{"compound": "CuBSeS", "space_group": "I212121", "method": "HSE06", "unit-cell volume (16 atoms) [Å³]": 248.2}
{"compound": "cadmium manganite", "space_group": "I41/a", "method": "PBEsol", "remark": "not the ground state", "cell volume V [Å³]": 330.9, "number of atoms in the cell": 28, "volume per atom [Å³]": 11.82}
{"compound": "NiCu2 intermetallic", "space_group": "Cmmm", "method": "r2SCAN", "unit cell volume [Å³]": 132.8, "number of atoms in the cell": 12, "volume per atom [Å³]": 11.07}
{"compound": "TiNb2In intermetallic", "space_group": "P42/mmc", "method": "HISS", "volume of the unit cell (8 atoms) [Å³]": 145.4}